First-principles data

tetragonal LaCuN (space group P4/nmm, #129) / HSE06 hybrid DFT / average volume per atom 17 Å³/atom
Nb2VAu2 (space group I4/mmm) / DFT (PBEsol) / average volume per atom 16 Å³/atom